At the r2SCAN level, CuScOTe (P4/nmm) shows a CV at 50 K of 30.0 J/(mol K), a CV at 100 K of 56.4 J/(mol K), a CV at 200 K of 80.0 J/(mol K), a CV at 298 K of 89.2 J/(mol K), a CV at 600 K of 96.8 J/(mol K) and a CV at 1000 K of 98.8 J/(mol K).

At the r2SCAN+rVV10 level, In2PaBr6 (P21/c) shows a CV at 50 K of 150.3 J/(mol K), a CV at 100 K of 195.3 J/(mol K), a CV at 200 K of 216.0 J/(mol K), a CV at 298 K of 220.5 J/(mol K), a CV at 600 K of 223.2 J/(mol K) and a CV at 1000 K of 224.1 J/(mol K).

At the r2SCAN+U level, MnAsO₄·H₂O (C2/c) shows a CV at 50 K of 18.0 J/(mol K), a CV at 100 K of 54.0 J/(mol K), a CV at 200 K of 105.3 J/(mol K), a CV at 298 K of 136.8 J/(mol K), a CV at 600 K of 180.0 J/(mol K) and a CV at 1000 K of 198.9 J/(mol K).

According to r2SCAN, SrRuO3 (C2/m) has a CV at 50 K of 13.5 J/(mol K), a CV at 100 K of 37.0 J/(mol K), a CV at 200 K of 75.5 J/(mol K), a CV at 298 K of 96.0 J/(mol K), a CV at 600 K of 116.0 J/(mol K) and a CV at 1000 K of 121.5 J/(mol K).